Simulation summary

crystal & symmetry & theory & result \\
\hline
CaCd3 & Pnma & DFT (r2SCAN) & conventional cell volume (Z = 4) 394.4 Å³ \\
cubic Ni$_{3}$RhAl$_{4}$ & Im$\bar{3}$m, cubic & LAK & conventional cell volume (16 atoms) 200.8 Å³ \\
rhombohedral SnSi$_{4}$Ge$_{5}$ & R3m, rhombohedral & DFT-PBEsol & conventional cell volume (hexagonal axes) 677.0 Å³; number of formula units Z 3 \\
Co3N & P6322 & DFT-PBE & conventional cell volume (Z = 2) 77.79 Å³ \\
W3MoC4 & Cmm2 & DFT-PBEsol & conventional cell volume 164.1 Å³; number of atoms in the cell 16 \\
orthorhombic InAl$_{3}$P$_{3}$As & Pmm2, orthorhombic & MACE-MPA-0 (machine-learned potential) & conventional cell volume 181.6 Å³; number of formula units Z 1 \\
monoclinic germanium phosphide & - & r²SCAN+D4 & conventional cell volume (Z = 12) 516.7 Å³ \\
cubic BaBi$_{3}$ & Pm$\bar{3}$m, cubic & DFT-PBEsol & conventional cell volume 129.4 Å³; number of atoms in the cell 4 \\